Computed values

With r²SCAN+rVV10, we obtain for monoclinic Ni10Na3O20 (P2/m, no. 10) a calculated minimum direct energy gap of 0.56 eV.

With r²SCAN+U+rVV10, we obtain for monoclinic MnSbF8 (P21, no. 4) (remark: the magnetic order is undecided) a total magnetic moment per atom of 0.40 Bohr magnetons per atom.

With r2SCAN meta-GGA, we obtain for W2Co2SiP (Cmcm) a volume of 11.8 A^3/atom.

With HSE06 hybrid DFT, we obtain for orthorhombic PTeCl9 (Ima2, no. 46) a calculated minimum direct energy gap of 2.91 eV.

Calculations on LiCo2FeS4 (Pc) with r2SCAN meta-GGA yield a volume of 18.8 A^3/atom.

Calculations on Sr2Si (Fm-3m) (element: Sr) with a learned potential, harmonic, on a structure that the potential relaxed and DFT didn't yield a wavenumber of the lowest-lying q = 0 optical phonon computed with an ML potential (negative for an unstable mode) of 124 1/cm, a highest zone-centre mode wavenumber from an ML force field neglecting LO/TO splitting of 186 1/cm, a lowest vibrational wavenumber among modes that double the unit cell (machine-learned force field, negative when imaginary) of 42 1/cm, a largest imaginary phonon frequency from a machine-learning potential (given as negative, 0 if none) of 0 1/cm, a phonon ω_max (MLIP) of 236 1/cm and an average phonon frequency from a machine-learning interatomic potential of 128 1/cm.

Calculations on orthorhombic Ru7HfB (Pmma, no. 51) with r2SCAN meta-GGA yield a calculated bandgap of 0.00 eV.

With r²SCAN+U, we obtain for TlCoO2 (I-42d) an E_form of -0.93 eV atom⁻¹.